Computed values

SbF5 (C2/c) by r2SCAN+rVV10 -> distance to the convex hull 0.0 meV atom⁻¹, atomization energy per atom 3.64 eV/atom, theoretical density 4.49 g/cm3, formation energy with SOC -2.427 eV/atom
rutile GeO2 (P42/mnm), Sb on Ge's site next to a vacancy of Ge by hybrid DFT (HSE06) (remark: the host may rearrange around Sb_Ge–v_Ge(+1); v_Ge(0) can rearrange into a lower defect; the host may rearrange around v_Ge(0); v_Ge can rearrange into a lower defect) -> binding energy for (Sb(Ge)–V(Ge))[+] formed from Sb(Ge)[+] + V(Ge)[0] (energy cost of separating the pair) 0.66 eV
Na2Hg2TeSe (C2/m) by hybrid DFT (HSE06) (remark: doubtful: it relaxed to a cell whose proportions differ from the given one's by over 8%) -> calculated direct gap E_g,dir 1.950 eV
pilsenite (Bi4Te3) (R-3m) by r2SCAN+rVV10 -> Bi 6s projected DOS at the Fermi level (states/eV per Bi atom) 0.001, Bi 6p projected DOS at the Fermi level (states/eV per Bi atom) 0.024, Te 5s projected DOS at the Fermi level (states/eV per Te atom) 0.004, Te 5p projected DOS at the Fermi level (states/eV per Te atom) 0.007
tetragonal La₂Ru₂GeSi (P4mm, #99), at 6 GPa by MS-PBEl -> density of states within about 0.2 eV of the Fermi energy 0.738 states/eV per atom
cubic Ga₄As₃P (P4̄3m, #215), Be(Ga) by a hydrogen-like model (on r2SCAN's band mass) (remark: a hydrogen-like estimate) -> acceptor ionization energy ΔE_A from the valence band edge 0.04 eV, min(E_T − E_V, E_C − E_T) for the deepest defect level 0.04 eV
monoclinic CdAsSe₂Cl (C2/m, #12) by r2SCAN+rVV10 -> electron band mass 0.33 mₑ
Y2H2SOSe2 (Pm) by DFT (r2SCAN) -> volume per atom 18.9 A^3/atom
Ti4CoNi (P4/mmm) by DFT (r2SCAN) -> Co atomic magnetic moment μ(Co) 1.23 Bohr magnetons, Ni atomic magnetic moment μ(Ni) 0.08 Bohr magnetons
tetragonal Ga₂TeS₂ (I4₁md, #109) by DFT (r2SCAN) -> self-trapped hole (STH) level above E_v 0.34 eV, self-trapping energy for holes 0.088 eV
CaBi2Se4 (R-3m) by r2SCAN + spin-orbit coupling (remark: The undoped crystal's own electrons and holes change the coefficient by 10 μV/K or more up to 10¹⁸ per cm³ at 600 K and up to 10¹⁹ at 900 K, and the second set's often at heavier doping and lower temperature too. Those values, of which some even have their sign reversed, hang on the gap, and on giving electrons and holes the same relaxation time. r2SCAN usually makes a gap too narrow. HSE06 gives these bands a gap of 0.58 eV) -> intrinsic Seebeck coefficient at room temperature with DOS scattering -505 uV/K, intrinsic Seebeck coefficient at 600 K with DOS scattering -299 uV/K, intrinsic Seebeck coefficient at 900 K with DOS scattering -209 uV/K
triclinic CuPtF₆ (P1̄, #2) by DFT (r2SCAN) -> magnitude of the Cu spin magnetic moment with spin-orbit coupling 0.77 Bohr magnetons, total spin magnetic moment with spin-orbit coupling 0.99 μB per formula unit